First-principles data

[PBEsol] Ba3P2O2S6 [P-3m1]: unit cell volume = 306.8 Å³, number of atoms in the cell = 13
[r²SCAN+rVV10] KSn2Sb2 [R-3m]: unit cell volume (hexagonal axes) = 498.3 Å³, number of atoms in the cell = 15
[PBE] cubic BaSrInBiSe6 [No. 216]: unit cell volume = 1275 Å³, number of atoms in the cell = 40
[LDA] monoclinic Zr5Te2Se2 [No. 12]: unit cell volume (Z = 2) = 400.6 Å³, volume per atom = 22.25 Å³
[r2SCAN] orthorhombic Sc5Zn2Ga5 [No. 71]: unit cell volume = 440.2 Å³, number of atoms in the cell = 24
[r2SCAN] rhombohedral Ti2CoAl3 [No. 166]: unit cell volume (hexagonal axes, Z = 3) = 262.6 Å³
[PET-OMat-S (machine-learned potential)] rhombohedral LiZn [No. 166]: unit cell volume (hexagonal axes) = 91.70 Å³, number of atoms in the cell = 6, volume per atom = 15.28 Å³
[PBE] tetragonal Au2Be [No. 139]: unit cell volume (6 atoms) = 87.72 Å³